Simulation summary

At the r²SCAN+rVV10 level, Mn5PtAs2 (space group Pmm2) shows a unit cell volume of 245.1 Å³, a number of atoms in the cell of 16 and a volume per atom of 15.32 Å³.

According to r²SCAN, Ge5C3 (space group P-43m, cubic) has a cell volume V (8 atoms) of 115.0 Å³ and a volume per atom of 14.37 Å³.

At the MACE-MPA-0 (machine-learned potential) level, CdSn5Te6 (space group C2/m, monoclinic) shows a cell volume of 770.1 Å³ and a number of atoms in the cell of 24.

According to GGA-PBE, InPb (space group R-3m, rhombohedral) has a unit cell volume (hexagonal axes) of 179.9 Å³ and a number of formula units Z of 3.

According to GGA-PBEsol, cubic Laves phase YCo2 has a cell volume V of 349.3 Å³ and a number of formula units Z of 8.

According to rigid-ion Morse (force field), Sn3GeO8 (space group Cmmm, orthorhombic) has a unit cell volume of 270.7 Å³ and a number of formula units Z of 2.

According to LDA, Cd5HgSe4Te2 (space group P3m1) has a unit-cell volume (12 atoms) of 351.2 Å³.

At the r²SCAN level, YZrN2 (space group R-3m, rhombohedral) shows a cell volume (hexagonal axes) of 316.6 Å³ and a number of atoms in the cell of 24.

According to GGA-PBE, AuIrF7 (space group C2/c) has a cell volume (36 atoms) of 805.3 Å³ and a volume per atom of 22.37 Å³.

At the r²SCAN+D3(BJ) level, Bi3SbTe6 (space group R3m, rhombohedral) shows a cell volume V (hexagonal axes) of 1032 Å³ and a number of atoms in the cell of 30.

According to GGA-PBE, rubidium hydroxide (space group P21/c, monoclinic) has a unit cell volume (Z = 4) of 200.6 Å³.

According to r²SCAN+rVV10, C30H34O8 (space group C2, monoclinic) has a cell volume V (144 atoms) of 1210 Å³.

According to GGA-PBE, α-manganese sulfide (remark: not the ground state) has a volume of the conventional unit cell of 132.8 Å³ and a number of formula units Z of 4.

At the r²SCAN level, Mn2Co4AlAs (space group I41/amd, tetragonal) shows a unit-cell volume (Z = 4) of 368.3 Å³.

According to SG4, Ta12SnAu3 (space group Fm-3, cubic) has a volume of the unit cell of 1128 Å³ and a number of formula units Z of 4.

According to GGA-PBEsol, ScVO4 (space group Cmcm) has a unit cell volume (Z = 4) of 310.0 Å³ and a volume per atom of 12.91 Å³.

According to GGA-PBEsol, HfZr5Cu10 (space group I4/mmm) has a unit cell volume (32 atoms) of 490.8 Å³.

At the PBE+D3(BJ) level, rhombohedral molybdenum disulfide shows a cell volume V (hexagonal axes) of 154.5 Å³ and a number of atoms in the cell of 9.

At the HSE06 level, AgZnAlSe3 (space group Cm, monoclinic) shows a unit cell volume of 291.5 Å³ and a number of atoms in the cell of 12.

According to GGA-PBE, Sc4B5C3 (space group Pmm2, orthorhombic) has a cell volume of 110.3 Å³ and a number of atoms in the cell of 12.

According to PET-OMat-S (machine-learned potential), antiperovskite Ca3GeN has a unit cell volume (Z = 1) of 112.2 Å³.

According to HSE06, Ni2TiAl (space group Fm-3m) has a volume of the unit cell of 199.7 Å³, a number of formula units Z of 4 and a volume per atom of 12.48 Å³.

According to SevenNet-0 (machine-learned potential), In2Al2SiO8 (space group C2/m) has a unit cell volume of 294.5 Å³, a number of formula units Z of 2 and a volume per atom of 11.33 Å³.

According to r²SCAN, Sr2Ag12In5 (space group R-3m, rhombohedral) has a unit cell volume (hexagonal axes) of 1219 Å³ and a number of formula units Z of 3.

According to r²SCAN+rVV10, CaV2B6 (space group Immm, orthorhombic) has a cell volume of 173.0 Å³ and a number of atoms in the cell of 18.

According to HSE06, Cu2WO4 (space group Fmm2, orthorhombic) has a unit-cell volume (28 atoms) of 373.2 Å³.

According to r²SCAN, MoMnCo4 (space group F-43m, cubic) has a volume of the conventional unit cell of 289.2 Å³ and a number of formula units Z of 4.

At the r²SCAN+U level, güggenite (Cu2MgO3) shows a conventional cell volume (12 atoms) of 118.9 Å³ and a volume per atom of 9.910 Å³.

At the r²SCAN level, TlPbBiF6 (space group P3, trigonal) shows a unit cell volume of 145.2 Å³ and a number of atoms in the cell of 9.

At the PET-OMat-S (machine-learned potential) level, Mg4PtPdGe2 (space group P-6m2) shows a unit cell volume (8 atoms) of 144.9 Å³.

At the r²SCAN level, MgZnBe2Te4 (space group I-4) shows a unit cell volume of 425.9 Å³ and a number of atoms in the cell of 16.

At the r²SCAN+D3(BJ) level, HfTiCN (space group Pmn21, orthorhombic) shows a conventional cell volume of 91.31 Å³, a number of atoms in the cell of 8 and a volume per atom of 11.41 Å³.